Computed values

At the HSE12s level, L12 Pd$_{3}$Pt (Pm$\bar{3}$m) shows a unit-cell volume (Z = 1) of 59.45 Å³.
At the GFN1-xTB (tight binding) level, Cu (Fm-3m) shows a unit-cell volume of 55.87 Å³ and a number of atoms in the cell of 4.
According to GGA-PBE, VSi (Fm-3m) has a unit-cell volume (8 atoms) of 116.6 Å³.
At the MACE-MPA-0 (machine-learned potential) level, MoTa$_{3}$Ge$_{2}$C$_{2}$ (P3m1) shows a unit-cell volume of 110.7 Å³, a number of atoms in the cell of 8 and a volume per atom of 13.84 Å³.
At the PBE+D3 level, 1T-SnS$_{2}$ shows a unit-cell volume (3 atoms) of 70.14 Å³.
At the MACE-MPA-0 (machine-learned potential) level, Cu3Au-type Zn$_{3}$Ti shows a unit-cell volume (4 atoms) of 60.69 Å³.
At the r²SCAN level, Cd$_{4}$MgSe$_{5}$ (P3m1) shows a unit-cell volume of 567.0 Å³ and a number of formula units Z of 2.
At the MACE-MPA-0 (machine-learned potential) level, NbBiPb$_{2}$O$_{6}$ (C2/m) shows a unit-cell volume (Z = 2) of 311.1 Å³ and a volume per atom of 15.56 Å³.
According to r²SCAN+U, VGa$_{3}$O$_{6}$ (Pbca) has a unit-cell volume of 886.4 Å³ and a number of formula units Z of 8.
At the r²SCAN level, TaTiInO$_{6}$ (P$\bar{3}$1c) shows a unit-cell volume (Z = 2) of 209.3 Å³ and a volume per atom of 11.63 Å³.
According to CHGNet 0.3.0 (machine-learned potential), ReNbSi (P$\bar{6}$2m) has a unit-cell volume of 136.8 Å³, a number of atoms in the cell of 9 and a volume per atom of 15.20 Å³.
According to PET-OMAD-S (machine-learned potential), ZnCdHgSe$_{3}$ (Imm2) has a unit-cell volume of 315.5 Å³ and a number of formula units Z of 2.
At the r²SCAN level, Ag$_{4}$HfBa (P6/mmm) shows a unit-cell volume of 146.3 Å³, a number of formula units Z of 1 and a volume per atom of 24.39 Å³.
At the Stillinger-Weber (force field) level, ZnHg$_{3}$S$_{3}$Te (R3m) shows a unit-cell volume (hexagonal axes) of 617.6 Å³, a number of formula units Z of 3 and a volume per atom of 25.73 Å³.
According to PET-MAD-S 1.6+D3(BJ) (machine-learned potential), CaMgF4 (Pmmn) has a unit-cell volume of 138.8 Å³ and a number of atoms in the cell of 12.
According to MACE-MPA-0 (machine-learned potential), FeTh$_{2}$N$_{3}$ (Immm) has a unit-cell volume of 171.6 Å³ and a number of formula units Z of 2.
According to PET-OMat-S (machine-learned potential), WNb10 (C2/m) has a unit-cell volume (22 atoms) of 397.6 Å³.
According to r²SCAN, CeTi2O6 (P-31m) has a unit-cell volume of 109.1 Å³, a number of atoms in the cell of 9 and a volume per atom of 12.12 Å³.
At the MACE-MPA-0 (machine-learned potential) level, GaAuO$_{2}$ (P6$_{3}$/mmc) shows a unit-cell volume (Z = 2) of 101.1 Å³ and a volume per atom of 12.64 Å³.
According to GGA-PBE, TaSiC2 (P-4m2) has a unit-cell volume of 49.99 Å³ and a number of atoms in the cell of 4.
According to HSE, BaYBS4 (C2/m) has a unit-cell volume (28 atoms) of 646.3 Å³.
At the r²SCAN level, Y$_{2}$Co$_{2}$CPb$_{2}$ (C2/m) shows a unit-cell volume (Z = 2) of 272.0 Å³.
At the EAM (force field) level, Cu$_{6}$Ni (C2/m) shows a unit-cell volume (14 atoms) of 164.5 Å³ and a volume per atom of 11.75 Å³.
At the r²SCAN level, GaPdEr (Pnma) shows a unit-cell volume of 228.2 Å³ and a number of formula units Z of 4.
At the GGA-PBEsol level, Al$_{4}$In$_{2}$As$_{5}$P (P3m1) shows a unit-cell volume (Z = 1) of 289.4 Å³.
At the PET-OMat-S (machine-learned potential) level, GaNiLi (P$\bar{6}$2m) shows a unit-cell volume of 115.4 Å³ and a number of formula units Z of 3.
According to MACE-MPA-0 (machine-learned potential), CuNiPd (I4mm) has a unit-cell volume (6 atoms) of 77.20 Å³.
At the RPBE level, Ga$_{2}$Fe (P4/mmm) shows a unit-cell volume (3 atoms) of 46.73 Å³.
At the r²SCAN level, MgZnAl4O8 (F-43m) shows a unit-cell volume of 527.4 Å³ and a number of atoms in the cell of 56.
According to r²SCAN, MnMo$_{2}$B$_{2}$ (P4/mbm) has a unit-cell volume (Z = 2) of 106.6 Å³.
According to r²SCAN, Al$_{2}$Sc (P6/mmm) has a unit-cell volume of 54.57 Å³ and a number of formula units Z of 1.
According to PET-OMAD-S (machine-learned potential), Ga4NP2As (Pmm2) has a unit-cell volume (8 atoms) of 144.6 Å³.